According to VASP (PBEsol with hybrid band edges), CuInSe2:Mg (N_Mg = 10^18 cm⁻³, T_growth = 600 °C, anion share = 1, Cu share = 0.8) has a log10 p (cm^-3) of 17.07 and a log10 of the number of compensating elementary charges per cm³ of 20.41.
According to HSE (33% exact exchange) defect energies in mass action, GaP with 8% AlP, doped with 10^18.25 cm⁻³ Be, grown at 850 °C with anion share 0.5 has a log10 p (cm^-3) of 18.13, a log10 of the number of compensating elementary charges per cm³ of 14.82 and a chemical potential excess over saturation of -0.304 eV.
According to HSE (25% exact exchange in Si, 33% in Ge) defect energies with mass action, germanium–silicon with 50% silicon content, grown at 600 °C and doped with gallium to 10^19.8 atoms/cm³ has a log10 p (cm^-3) of 19.80 and a chemical potential excess over saturation of 0.0286 eV.
At the HSE (33% exact exchange) defect energies in mass action level, SnSe containing 10^18.35 Na atoms/cm³, grown at 330 °C and anion richness 1 (0 = anion-poor, 1 = anion-rich) shows a log10 p (cm^-3) of 18.43, a log10 of the number of compensating elementary charges per cm³ of 12.28, a base-10 logarithm of the equilibrium solubility in cm⁻³ of 18.92 and a chemical potential excess over saturation of -0.127 eV.
According to VASP (PBEsol with hybrid band edges), diamond (C), doped with 10^20.05 cm⁻³ B, grown at 1700 °C has a log10 p (cm^-3) of 18.32, a base-10 logarithm of the equilibrium solubility in cm⁻³ of 19.76 and a chemical potential excess over saturation of 0.202 eV.
According to our DFT code (r2SCAN), BP, doped with 10^16.7 cm⁻³ Si, grown at 825 °C with anion share 0 and 10^0 bar of hydrogen, annealed at 600 °C has a log10 p (cm^-3) of 16.66 and a chemical potential excess over saturation of -0.652 eV.
According to our DFT code (r2SCAN), GaAs doped to 10^20.7 cm⁻³ with zinc, grown at 1000 °C in 10^−1.5 bar of hydrogen with the anion chemical potential a fraction 0.7 of the way from the anion-poor to the anion-rich limit, and subsequently annealed at 425 °C has a log10 p (cm^-3) of 20.70, a log10 of the number of compensating elementary charges per cm³ of 17.69 and a base-10 logarithm of the equilibrium solubility in cm⁻³ of 20.83.
According to our DFT code (r2SCAN), Si:Ga (N_Ga = 10^19 cm⁻³, T_growth = 700 °C) has a log10 p (cm^-3) of 19.00, an acceptor ionisation energy of 0.0398 eV, a base-10 logarithm of the equilibrium solubility in cm⁻³ of 19.67 and a chemical potential excess over saturation of -0.229 eV.